Simulation summary

We ran DFT-r2SCAN on Rb3GaTe3 (space group C2/m) and found that its cell volume V (28 atoms) is 1224 Å³ and its volume per atom is 43.72 Å³.
We ran MACE-MPA-0 (machine-learned potential) on TlScZr2O6 (space group Amm2) and found that its volume of the conventional unit cell is 420.1 Å³ and its number of atoms in the cell is 20.
We ran DFT-PBEsol on Ta2Nb3C5 (space group Immm) and found that its unit cell volume is 219.7 Å³ and its number of formula units Z is 2.
When IrNiGe4 (space group P4/mmm, #123) is calculated with DFT-r2SCAN, the unit cell volume (Z = 1) is 97.19 Å³.
When Ba2N6BrCl (space group Pm, #6) is calculated with DFT-r2SCAN, the conventional cell volume is 200.6 Å³ and the number of formula units Z is 1.
We ran DFT-r2SCAN on Y2Cu2BeSi3 (space group Amm2, #38) and found that its unit-cell volume (Z = 2) is 260.2 Å³ and its volume per atom is 16.26 Å³.
We ran DFT-PBEsol on TaW3Co8 (space group P-4m2, #115) and found that its unit-cell volume is 141.3 Å³ and its number of atoms in the cell is 12.
When Hf4CoZn (space group P4/mmm, #123) is calculated with DFT-r2SCAN, the cell volume V is 110.7 Å³, the number of formula units Z is 1 and the volume per atom is 18.44 Å³.
We ran DFT-r2SCAN on TaVO5 (space group Pnma, #62) and found that its unit cell volume is 460.6 Å³ and its number of atoms in the cell is 28.
When tetragonal spinel FeCr2O4 is calculated with r²SCAN+U, the unit cell volume is 296.2 Å³ and the number of formula units Z is 4.
When Sr2Bi (space group I4/mmm) is calculated with DFT-PBE, the unit cell volume (12 atoms) is 479.7 Å³ and the volume per atom is 39.98 Å³.
We ran rVV10 on Sn2As2STe4 (space group P-3m1, #164) and found that its unit cell volume is 265.8 Å³, its number of atoms in the cell is 9 and its volume per atom is 29.53 Å³.